First-principles data

With GGA-PBEsol, we obtain for Y3IrZn2Al3 (P-62m) a cell volume of 175.3 Å³, a number of atoms in the cell of 9 and a volume per atom of 19.47 Å³. With GGA-PBE, we obtain for Au₃Li (I4/mmm) a cell volume (Z = 2) of 136.7 Å³ and a volume per atom of 17.09 Å³.